DFT results

At the r2SCAN level, apatite-type Ba₅Os₃O₁₅Cl (300 K) shows a phononic part of the thermal conductivity of 0.88 W/(m·K), a lattice thermal conductivity without isotope scattering of 0.90 W/(m·K), a κ_lat (grain size 100 nm) of 0.76 W/(m·K), a lattice thermal diffusivity of 0.46 mm²/s, a C_V of 1.93 MJ/(m³ K) and a heat-capacity-weighted anharmonic linewidth-to-frequency ratio in percent of 3.2.
According to r2SCAN+U, Ca₂MnTaO₆ (P2₁/m, No. 11) (600 K) has a lattice thermal conductivity (κ_l) along [100] of 2.6 W/(m·K), a lattice thermal conductivity along the b axis of 3.2 W/(m·K) and a lattice thermal conductivity κ_l in the c direction of 2.5 W/(m·K).
At the r2SCAN level, β-NaGaO₂ (300 K) shows a lattice thermal conductivity (κ_l) along [100] of 8.0 W/(m·K), a lattice thermal conductivity along the b axis of 10 W/(m·K) and a lattice thermal conductivity κ_l in the c direction of 9.8 W/(m·K).
At the r2SCAN level, La2Mo3O12 (C2/c) (at 600 K) shows a phononic part of the thermal conductivity of 1.1 W/(m·K), a lattice thermal conductivity without isotope scattering of 1.1 W/(m·K), a κ_lat (grain size 100 nm) of 1.0 W/(m·K), a lattice thermal diffusivity of 0.42 mm²/s, a C_V of 2.49 MJ/(m³ K) and a heat-capacity-weighted anharmonic linewidth-to-frequency ratio in percent of 7.3.
According to r2SCAN, SrGaS3 (P-1) (at 300 K) has a phononic part of the thermal conductivity of 2.0 W/(m·K), a lattice thermal conductivity without isotope scattering of 2.0 W/(m·K), a κ_lat (grain size 100 nm) of 1.4 W/(m·K), a lattice thermal diffusivity of 1.3 mm²/s, a C_V of 1.57 MJ/(m³ K) and a heat-capacity-weighted anharmonic linewidth-to-frequency ratio in percent of 3.0.
According to r2SCAN+rVV10, BaGa2As2 (P21/c) (at 600 K) has a phononic part of the thermal conductivity of 1.2 W/(m·K), a lattice thermal conductivity without isotope scattering of 1.3 W/(m·K), a κ_lat (grain size 100 nm) of 1.0 W/(m·K), a lattice thermal diffusivity of 0.78 mm²/s, a C_V of 1.61 MJ/(m³ K) and a heat-capacity-weighted anharmonic linewidth-to-frequency ratio in percent of 3.1.
At the r2SCAN+U level, CaNi(CO₃)₂ (R3̄, No. 148) (600 K) shows a phononic part of the thermal conductivity of 3.4 W/(m·K), a lattice thermal conductivity without isotope scattering of 3.4 W/(m·K), a κ_lat (grain size 100 nm) of 2.9 W/(m·K), a lattice thermal diffusivity of 1.1 mm²/s, a C_V of 3.25 MJ/(m³ K) and a heat-capacity-weighted anharmonic linewidth-to-frequency ratio in percent of 3.8.
At the r2SCAN+rVV10 level, Ba₃Al₂As₄ (Pnma, No. 62) (600 K) shows a phononic part of the thermal conductivity of 0.68 W/(m·K), a lattice thermal conductivity without isotope scattering of 0.68 W/(m·K), a κ_lat (grain size 100 nm) of 0.57 W/(m·K), a lattice thermal diffusivity of 0.48 mm²/s, a C_V of 1.41 MJ/(m³ K) and a heat-capacity-weighted anharmonic linewidth-to-frequency ratio in percent of 3.9.
At the r2SCAN+rVV10 level, In₂GaAs₃ (I4̄m2, No. 119) (300 K) shows a phononic part of the thermal conductivity of 16 W/(m·K), a lattice thermal conductivity without isotope scattering of 16 W/(m·K), a κ_lat (grain size 100 nm) of 6.2 W/(m·K), a lattice thermal diffusivity of 11 mm²/s, a C_V of 1.50 MJ/(m³ K) and a heat-capacity-weighted anharmonic linewidth-to-frequency ratio in percent of 0.87.
According to r2SCAN, SnSi₂As₄ (P4̄2m, No. 111) (600 K) has a lattice thermal conductivity (κ_l) along [100] of 6.5 W/(m·K), a lattice thermal conductivity along the b axis of 6.5 W/(m·K) and a lattice thermal conductivity κ_l in the c direction of 4.0 W/(m·K).
According to r2SCAN+U, MgMnAsO₆ (P3̄1c, No. 163) (600 K) (remark: metallic, and in good metals electrons carry most of the heat; the lattice part leaves out scattering by electrons, so may be too high) has a phononic part of the thermal conductivity of 3.9 W/(m·K), a lattice thermal conductivity without isotope scattering of 3.9 W/(m·K), a κ_lat (grain size 100 nm) of 3.3 W/(m·K), a lattice thermal diffusivity of 1.0 mm²/s, a C_V of 3.81 MJ/(m³ K) and a heat-capacity-weighted anharmonic linewidth-to-frequency ratio in percent of 3.9.
At the r2SCAN level, Ca3Zn2P4 (C2/m) (at 300 K) shows a lattice thermal conductivity (κ_l) along [100] of 3.4 W/(m·K), a lattice thermal conductivity along the b axis of 4.8 W/(m·K) and a lattice thermal conductivity κ_l in the c direction of 3.2 W/(m·K).
According to r2SCAN, SrY₂S₄ (Pnma, No. 62) (600 K) has a phononic part of the thermal conductivity of 1.3 W/(m·K), a lattice thermal conductivity without isotope scattering of 1.3 W/(m·K), a κ_lat (grain size 100 nm) of 1.1 W/(m·K), a lattice thermal diffusivity of 0.79 mm²/s, a C_V of 1.65 MJ/(m³ K) and a heat-capacity-weighted anharmonic linewidth-to-frequency ratio in percent of 4.4.
According to r2SCAN+U, rutile-type VF₂ (600 K) has a lattice thermal conductivity (κ_l) along [100] of 5.0 W/(m·K), a lattice thermal conductivity along the b axis of 5.0 W/(m·K) and a lattice thermal conductivity κ_l in the c direction of 8.1 W/(m·K).
According to r2SCAN, TiO₂(B) (600 K) has a lattice thermal conductivity (κ_l) along [100] of 4.0 W/(m·K), a lattice thermal conductivity along the b axis of 5.4 W/(m·K) and a lattice thermal conductivity κ_l in the c direction of 3.9 W/(m·K).
According to r2SCAN+rVV10, SrCaMgAsP (Cmc21) (at 600 K) has a phononic part of the thermal conductivity of 1.4 W/(m·K), a lattice thermal conductivity without isotope scattering of 1.4 W/(m·K), a κ_lat (grain size 100 nm) of 1.2 W/(m·K), a lattice thermal diffusivity of 0.88 mm²/s, a C_V of 1.61 MJ/(m³ K) and a heat-capacity-weighted anharmonic linewidth-to-frequency ratio in percent of 3.3.